Calculated properties

optB86b-vdW gives KIrAs (P4/nmm) a magnetic moment of 0.00 μB/formula unit.

r2SCAN gives Li4Ca2MgSi2N6 (C2/m) a magnetic moment of 0.00 μB/formula unit.

HSE06 predicts that rhombohedral CsGeI3 has a magnetic moment of 0.00 μB/formula unit.

r2SCAN gives Ba2AuGa (Amm2) a magnetic moment of 0.00 μB/formula unit.

mBEEF gives Pb4V3O10 (I4/mmm) (remark: another spin order may be lower) a magnetic moment of 3.00 μB/formula unit.

PBEsol gives Mn2FeNi3 (Pmmm) (remark: another spin order may be lower) a magnetic moment of 6.39 μB/formula unit.

PBE gives La2MgFeO6 (P21/c) a magnetic moment of 2.0 μB/formula unit.

r²SCAN+rVV10 predicts that Ba2Ga2Se (R-3m) has a magnetic moment of 0.00 μB/formula unit.